Within r2SCAN with HSE06 band edges, O-site F (F_O) in tetragonal LaBiCu2O2Se2 (P4mm, no. 99) (in the growth that favours it most) is found to have a formation energy with Fermi level at valence band top (charge 0) of 1.35 eV. Ba-site Y (Y_Ba) in monoclinic barium titanium fluoride (BaTi2F10) (C2/c, no. 15) (in the growth that favours it most) was studied in r2SCAN with HSE06 band edges (remark: further charges may be stable), where its formation energy with Fermi level at valence band top (charge +1) equals -3.78 eV. Li on Mg's site in Mg2Zn3SeS4 (I-4m2) (in the growth that favours it most) was studied in r2SCAN with HSE06 band edges (remark: further charges may be stable), where its formation energy with Fermi level at valence band top (charge +1) equals 1.59 eV, its formation energy with Fermi level at valence band top (charge 0) equals 0.77 eV and its formation energy with Fermi level at valence band top (charge -1) equals 1.79 eV. Within r2SCAN with HSE06 band edges, As-site Ge (Ge_As) in monoclinic KCu4AsS4 (P2_1, no. 4) (in the growth that favours it most) (remark: further charges may be stable) is found to have a formation energy with Fermi level at valence band top (charge -1) of 1.58 eV. F on O's site in Pb5O4(SO4) (P21/c) (site 4e at 0.14 0.67 0.21, in the growth that favours it most) was studied in r2SCAN with HSE06 band edges, where its formation energy with Fermi level at valence band top (charge +1) equals -1.88 eV and its formation energy with Fermi level at valence band top (charge -1) equals 4.24 eV. Within r2SCAN with HSE06 band edges, interstitial La in LaY3O6 (C2) (in the growth that favours it most) is found to have a formation energy with Fermi level at valence band top (charge +3) of -7.29 eV, a formation energy with Fermi level at valence band top (charge +2) of -3.58 eV, a formation energy with Fermi level at valence band top (charge +1) of 0.69 eV, a formation energy with Fermi level at valence band top (charge 0) of 5.09 eV, a formation energy with Fermi level at valence band top (charge -1) of 9.96 eV and a formation energy with Fermi level at valence band top (charge -2) of 14.87 eV. An O vacancy (V_O) in rhombohedral scandium gallium oxide (Sc3GaO6) (R-3, no. 148) (site 18f at 0.03 0.21 0.4, in the growth that favours it most) was studied in r2SCAN with HSE06 band edges (remark: further charges may be stable), where its formation energy with Fermi level at valence band top (charge +2) equals -4.17 eV, its formation energy with Fermi level at valence band top (charge +1) equals -0.77 eV and its formation energy with Fermi level at valence band top (charge 0) equals 2.81 eV. Within r2SCAN with HSE06 band edges, an O vacancy (V_O) in β-strontium orthosilicate (site 4e at 0.15 0.68 0.64, in the growth that favours it most) (remark: further charges may be stable) is found to have a formation energy with Fermi level at valence band top (charge +2) of -6.00 eV, a formation energy with Fermi level at valence band top (charge +1) of -2.23 eV and a formation energy with Fermi level at valence band top (charge 0) of 0.94 eV. Within r2SCAN with HSE06 band edges, a Si-on-Be antisite (Si_Be) in orthorhombic BeSiAsP (I2_12_12_1, no. 24) (in the growth that favours it most) (remark: further charges may be stable) is found to have a formation energy with Fermi level at valence band top (charge +2) of -0.59 eV, a formation energy with Fermi level at valence band top (charge +1) of 0.76 eV and a formation energy with Fermi level at valence band top (charge 0) of 2.24 eV. Within r2SCAN with HSE06 band edges, a H interstitial (H_i) in orthorhombic Ru-Ga compound RuGa2 (Fddd, no. 70) (in the growth that favours it most) is found to have a formation energy with Fermi level at valence band top (charge +1) of 1.56 eV and a formation energy with Fermi level at valence band top (charge 0) of 2.13 eV. A Mg vacancy (V_Mg) in monoclinic magnesium cadmium telluride (MgCd2Te3) (Cc, no. 9) (in the growth that favours it most) was studied in r2SCAN+rVV10 with HSE06 band edges (remark: further charges may be stable), where its formation energy with Fermi level at valence band top (charge +2) equals 1.55 eV, its formation energy with Fermi level at valence band top (charge 0) equals 2.08 eV, its formation energy with Fermi level at valence band top (charge -1) equals 2.39 eV and its formation energy with Fermi level at valence band top (charge -2) equals 3.39 eV. Within r2SCAN with HSE06 band edges, a Si vacancy (V_Si) in monoclinic Cu2HgSiTeS3 (Cm, no. 8) (in the growth that favours it most) is found to have a formation energy with Fermi level at valence band top (charge +2) of 1.97 eV and a formation energy with Fermi level at valence band top (charge -4) of 6.97 eV.